{"formula": "gamma-molybdenum monocarbide", "sg": "P6̄m2", "xc": "r2SCAN meta-GGA", "resistivity rise at 300 K [% per K]": 0.54, "resistivity at 77 K [μΩ cm]": 0.33, "resistivity of 8nm wire along best of three axes at 300 K [μΩ cm]": 22, "current weighted mean free path at 300 K [nm]": 23, "Drude lifetime at 300 K [fs]": 33, "electronic thermal conductivity by Wiedemann Franz at 300 K [W/(m K)]": 87}